DFT results

compound, space group, theory, λ at the reflectance dip [nm], reflectance at the dip minimum [%]
hexagonal YZr2Al6, "P6/mmm, #191", DFT-r2SCAN, 480, 46
cubic SrCaZnIn, "F-43m, #216", DFT-r2SCAN, 610, 52
La3ScMg2, P4/mmm, DFT-r2SCAN, 510, 54
hexagonal Ti6RhTe2, "P-62m, #189", DFT-r2SCAN, 510, 51
CaAg4Zn2Al, R-3m, DFT-r2SCAN, 460, 64
tetragonal Rh2TiAl, "I4/mmm, #139", DFT-r2SCAN, 640, 47
tetragonal ordered Ga0.5Al0.5Bi, "I-42d, #122", r²SCAN+rVV10, 520, 38
rhombohedral Sc2MgPd4Sn, "R-3m, #166", DFT-r2SCAN, 540, 33